Computed values

According to r2SCAN, the 193Ir nuclear gamma resonance (NGR) spectrum of rhombohedral Ti2Ir3Al2 [R-3m] has a mean isomer shift δ with respect to metallic iridium of 1.20 mm/s.
According to r2SCAN, the 193Ir nuclear gamma resonance (NGR) spectrum of orthorhombic La2Ni5Ir5 [Pmmm] has a mean isomer shift δ with respect to metallic iridium of 1.43 mm/s.
According to r2SCAN, the 193Ir nuclear gamma resonance (NGR) spectrum of monoclinic La6Ir3Se [P21/m] has a mean isomer shift δ with respect to metallic iridium of 3.48 mm/s.
At the r2SCAN level, the 193Ir nuclear gamma resonance (NGR) spectrum of tetragonal Fe4Ir15Pd [P4/mmm] shows a mean isomer shift δ with respect to metallic iridium of 0.31 mm/s.
At the r2SCAN level, the 193Ir nuclear gamma resonance (NGR) spectrum of tetragonal La2Ir3AlSi4 [P-4m2] shows a mean isomer shift δ with respect to metallic iridium of 0.70 mm/s.
At the r2SCAN level, the 193Ir Mössbauer spectrum of LaIr2GeAs [P4/nmm] shows a mean isomer shift δ with respect to metallic iridium of -0.13 mm/s.
At the r2SCAN level, the 193Ir nuclear gamma resonance (NGR) spectrum of monoclinic Ca2Ir2AlSn3 [Cm] shows a mean isomer shift δ with respect to metallic iridium of 0.24 mm/s.
At the r2SCAN level, the 193Ir Mössbauer spectrum of La2TiIr4Ge3 [P-4m2] shows a mean isomer shift δ with respect to metallic iridium of 0.41 mm/s.
At the r2SCAN level, the 193Ir nuclear gamma resonance (NGR) spectrum of tetragonal La2TiIr4Si3 [P-4m2] shows a mean isomer shift δ with respect to metallic iridium of 0.83 mm/s.
According to r2SCAN, the 193Ir nuclear gamma resonance (NGR) spectrum of orthorhombic Ba4AlIr2O10 [Cmc21] has a mean isomer shift δ with respect to metallic iridium of -0.40 mm/s.
According to r2SCAN, the 193Ir nuclear gamma resonance (NGR) spectrum of tetragonal Sr2Ir3PdSi4 [P-4m2] has a mean isomer shift δ with respect to metallic iridium of 0.98 mm/s.